Calculated properties

Compound & Space group & Method & Result \\
\hline
Mg3Nb6O11 & P-3m1 & r²SCAN & conventional cell volume 236.6 Å³; number of formula units Z 1 \\
BaClI & F$\bar{4}$3m & PBE+D3 & conventional cell volume 491.1 Å³; number of atoms in the cell 12 \\
AcTlSe$_2$ & R$\bar{3}$m & PET-OMat-S (machine-learned potential) & conventional cell volume (hexagonal axes) 419.7 Å³; number of atoms in the cell 12 \\
ZrTe2 & R-3m & rev-vdW-DF2 & conventional cell volume (hexagonal axes) 279.6 Å³; number of formula units Z 3 \\